| Compound | Space group | Theory | Remark | Volume of the conventional unit cell [Å³] | Number of atoms in the cell |
|---|---|---|---|---|---|
| Zr2Ga | P63/mmc | PET-OMat-S (machine-learned potential) | - | 120.8 | 6 |
| N | Immm | rev-vdW-DF2 | doubtful: two programs disagree under rev-vdW-DF2 | 85.26 | 4 |